Simulation summary

Rb2Cu2Si8O19 in P21/m by r²SCAN => magnetic moment per atom 0.0 μ_B/atom